Calculated properties

r2SCAN+SOC gives conduction-band electrons in BaLa2O4 (Cmcm) a Seebeck coefficient at 300 K and a carrier concentration of 1e+18 cm⁻³ of -460 μV K⁻¹, a Seebeck coefficient at 300 K and a carrier concentration of 1e+19 cm⁻³ of -265 μV K⁻¹, a Seebeck coefficient at 300 K and a carrier concentration of 1e+20 cm⁻³ of -102 μV K⁻¹ and a Seebeck coefficient at 300 K and a carrier concentration of 1e+21 cm⁻³ of -26 μV K⁻¹.

HSE06+SOC predicts that free holes in Ba2OI2 (Ibam) has a Seebeck coefficient at 300 K and a carrier concentration of 1e+18 cm⁻³ of 497 μV K⁻¹, a Seebeck coefficient at 300 K and a carrier concentration of 1e+19 cm⁻³ of 303 μV K⁻¹, a Seebeck coefficient at 300 K and a carrier concentration of 1e+20 cm⁻³ of 141 μV K⁻¹ and a Seebeck coefficient at 300 K and a carrier concentration of 1e+21 cm⁻³ of 66 μV K⁻¹.

HSE06+SOC gives holes in Sr2ZnSbP (Cmc21) a Seebeck coefficient at 300 K and a carrier concentration of 1e+18 cm⁻³ of 342 μV K⁻¹, a Seebeck coefficient at 300 K and a carrier concentration of 1e+19 cm⁻³ of 158 μV K⁻¹ and a Seebeck coefficient at 300 K and a carrier concentration of 1e+20 cm⁻³ of 48 μV K⁻¹.

r2SCAN+SOC predicts that conduction-band electrons in SrAl2O(BO3)2 (R-3c) has a Seebeck coefficient at 300 K and a carrier concentration of 1e+18 cm⁻³ of -414 μV K⁻¹, a Seebeck coefficient at 300 K and a carrier concentration of 1e+19 cm⁻³ of -222 μV K⁻¹ and a Seebeck coefficient at 300 K and a carrier concentration of 1e+20 cm⁻³ of -72 μV K⁻¹.